Calculated properties

- hexagonal GaCoDy3Se7 (P6_3, hexagonal): GGA-PBE volume of the unit cell (Z = 2) 557.5 Å³, volume per atom 23.23 Å³
- C14H15Cl2HgN3 (P-1): r2SCAN+rVV10 volume of the unit cell (Z = 2) 726.6 Å³